Simulation summary

SnV2O5 [Cc] by r2SCAN+U+rVV10 -> average volume per atom 11.1 Å3/atom
InW2N5 [Pnnm] by DFT-r2SCAN -> average volume per atom 15.2 Å3/atom
ordered TiGa1.5Al0.5 [Cmmm] by DFT-r2SCAN -> Al quadrupolar coupling magnitude 11.3 MHz, highest nuclear quadrupole resonance frequency of aluminum 3.32 MHz
AuBi [I4/m] by DFT-r2SCAN -> average volume per atom 27.0 Å3/atom
Ca2CuAu4Ge3 [P-4m2] by DFT-r2SCAN -> ρλ figure of merit along the worst transport axis 24.1 ×10⁻¹⁶ Ω m²
Fe3Ni [P4/mmm], (102) facet by DFT-r2SCAN -> γ_surf 2.31 J/m2
MgHfPdZn [F-43m] by DFT-r2SCAN -> density of states at the Fermi level with spin-orbit coupling 0.49 per eV per atom
Th3WN6 [Cmc2_1] by DD-r2SCANH with spin-orbit coupling -> computed energy gap 3.41 eV
COSe [R3m] by r2SCAN+D3(BJ) -> minimum optical phonon frequency ω_min at the Γ point (imaginary modes negative) 86.67 cm⁻¹
Y2AlS [Cmcm] by DFT-r2SCAN -> shear modulus μ 33.2 GPa, elastic modulus (E) 86.7 GPa, Poisson ratio (ν) 0.30, calculated density 4.26 g cm⁻³, bulk modulus 67.3 GPa, Ranganathan–Ostoja-Starzewski anisotropy index 10
Ga3B2Sb5 [R3m] by HISS+SOC (remark: doubtful: so small a gap may close between the k-points) -> computed energy gap 0.02 eV
ordered HgSn0.5Si0.5As2 [I-4], +1% biaxial strain parallel to (001) by PET-MAD-S 1.6 (machine-learned potential) -> minimum optical phonon frequency ω_min at the Γ point (imaginary modes negative) 33.87 cm⁻¹
Gd6RhCl10 [P-1] by r2SCAN+rVV10 -> Bader partial charge averaged over Gd sites 1.73 e, Bader partial charge averaged over Rh sites -2.59 e, Bader partial charge averaged over Cl sites -0.78 e
BaAg2Si2 [I4/mmm] by DFT-HSE06 -> average volume per atom 21.8 Å3/atom
MgTaV2O6 [P1] by r2SCAN+U shifted to the HSE06 gap -> refractive index n (λ → ∞) 2.45, ε∞ 5.98, RI at 589 nm 1.74, long-wavelength Δn 0.440, birefringence at 589 nm 1.471, direct-transition absorption onset at α = 1 × 10⁴ cm⁻¹ 1.57 eV
Cs3TaO4 [Imm2] by LAK -> average volume per atom 26.3 Å3/atom
GaVO3 [Cmcm] by r2SCAN+U -> rms displacement of Ga along the a axis at 298 K 0.066 Å, root mean square displacement (RMSD) of Ga along the crystallographic b axis at 298 K 0.056 Å, u_rms,∥c(Ga, 298 K) 0.066 Å, rms displacement of V along the a axis at 298 K 0.056 Å, root mean square displacement (RMSD) of V along the crystallographic b axis at 298 K 0.058 Å, u_rms,∥c(V, 298 K) 0.055 Å
LiCeAgSe3 [P2_1/m] by DFT-HSE06 -> computed energy gap 0.81 eV
ScCoBi [F-43m] by DFT-r2SCAN -> magnetic moment per atom 0.00 μB/atom
Nb7Ru6B8 [P6/m] by DFT-r2SCAN -> plasma energy ħω_p along a 1.7 eV, plasma energy along the c axis 3.7 eV
pyrite-type PtP2 [Pa-3], Se on P's site, in the growth that favours it most by r2SCAN with HSE06 band edges (remark: further charges may be stable) -> midgap formation energy 0.62 eV
NaAg2Br2Cl [Cmc2_1] by r2SCAN+rVV10 -> Cl quadrupolar coupling magnitude 8.81 MHz, highest nuclear quadrupole resonance frequency of chlorine 5.04 MHz
NdRu4B4 [I4_1/acd] by DFT-r2SCAN -> B quadrupolar coupling magnitude 0.379 MHz, highest nuclear quadrupole resonance frequency of boron 0.206 MHz
osmium(IV) bromide (OsBr4) [Pbca] by r2SCAN+rVV10 -> conduction-band effective mass along a 3.0 m0